Simulation summary

compound, space group, case, functional, remark, result
orthorhombic Pd2Ta, No. 71, -, MS2, "doubtful: the average over energy may be far from the value at the Fermi level itself, and can even change the other way", D(E) averaged from about 0.2 eV below to about 0.2 eV above EF 0.589 states/eV per atom
orthorhombic CuNa2KBr4, No. 63, -, r2SCAN+rVV10, -, magnitude of the Na quadrupole coupling constant 0.916 MHz; highest pure quadrupole resonance frequency of sodium 0.460 MHz; electric field gradient Vzz at Cu -0.99 ×10²¹ V/m²; (Vxx − Vyy)/Vzz at the Cu site 0.31; magnitude of the Cu quadrupole coupling constant 5.26 MHz; highest pure quadrupole resonance frequency of copper 2.67 MHz
orthorhombic MoCuTeO6, No. 18, -, r2SCAN+rVV10, -, "Pugh's ratio B/G 1.87; longitudinal elastic wave velocity (vl) 4.53 km s⁻¹; transverse sound velocity 2.53 km s⁻¹; mean sound velocity vm 2.82 km s⁻¹; θD 359 K; κL,min 0.98 W/(m K)"
hexagonal barium monoxide, No. 176, -, rigid-ion Morse (force field), -, ΔE relative to P63/mmc 338.9 meV atom⁻¹
Ir2GeSi, P21/c, -, DFT-r2SCAN, -, D(EF) 0.40 per eV per atom
triclinic C10H12AgF3N2O2, No. 2, -, r2SCAN+rVV10, -, "occupation n_4d per Ag atom 9.9; silver 4d band centre (filled states only, valence band top at zero) -1.60 eV; occupation n_2p per C atom 2.6; carbon 2p band centre (filled states only, valence band top at zero) -5.60 eV; occupation n_2p per O atom 4.7; oxygen 2p band centre (filled states only, valence band top at zero) -3.46 eV"
orthorhombic BaTiO3(010) on top of orthorhombic Al2TiO5(010), -, -, r2SCAN+rVV10, -, work of separation W_sep 1.35 J/m²; shortest interatomic distance across the interface 1.84 Å; interface dipole Δ -1.68 eV
tetragonal SnHgCuAgS4, No. 82, n-type conduction, r2SCAN + SOC, "The undoped crystal's own electrons and holes change the coefficient by 10 μV/K or more up to 10¹⁸ per cm³ at 300 K, up to 10¹⁹ at 600 K and up to 10¹⁹ at 900 K, and the second set's often at heavier doping and lower temperature too. Those values hang on the gap, and on giving electrons and holes the same relaxation time. r2SCAN usually makes a gap too narrow. HSE06 gives these bands a gap of 0.72 eV", thermoelectric power at 900 K and a carrier density of 1e+18 cm⁻³ -56 uV/K; thermoelectric power at 900 K and a carrier density of 1e+19 cm⁻³ -74 uV/K; thermoelectric power at 900 K and a carrier density of 1e+20 cm⁻³ -84 uV/K